Compound & Symmetry & Functional & Remark & Result \\
\hline
Sc$_{6}$In$_{2}$N & Fm-3m & PET-OMat-S (machine-learned potential) & - & unit-cell volume (36 atoms) 738.3 Å³ \\
Ta$_{3}$W$_{13}$ & Amm2 & PBEsol & - & unit-cell volume (32 atoms) 512.4 Å³ \\
AgSr$_{2}$LiN$_{2}$ & P4$_{2}$/mnm & r2SCAN & - & unit-cell volume 224.0 Å³; number of atoms in the cell 12 \\
Zr2Ni2ZnGe & Amm2 & PBE & - & unit-cell volume 370.5 Å³; number of atoms in the cell 24; volume per atom 15.44 Å³ \\
chalcopyrite ZnSnP2 & I-42d & PBE & - & unit-cell volume (Z = 4) 371.9 Å³ \\
SrIrSi & P4/nmm & MACE-MPA-0 (machine-learned potential) & doubtful: it relaxed to a cell whose proportions differ from the given one's by over 8% & unit-cell volume (Z = 2) 140.1 Å³ \\
Ba$_{4}$Zn$_{3}$AgGe$_{4}$ & I-42m & PET-OMat-S (machine-learned potential) & - & unit-cell volume (Z = 2) 663.2 Å³ \\
Si$_{2}$GeSn & P3m1 & PW91 & - & unit-cell volume (4 atoms) 100.4 Å³ \\
Mo$_{3}$Cu & Pm-3n & PBEsol & - & unit-cell volume (Z = 2) 115.0 Å³ \\
Au$_{4}$AgIn & C2/m & N12 & - & unit-cell volume (Z = 2) 214.9 Å³ \\
K$_{2}$Li$_{2}$SeTe & P4mm & PBEsol & - & unit-cell volume 158.4 Å³; number of atoms in the cell 6; volume per atom 26.40 Å³ \\
AgCuIn & I4mm & r2SCAN & - & unit-cell volume (6 atoms) 101.1 Å³ \\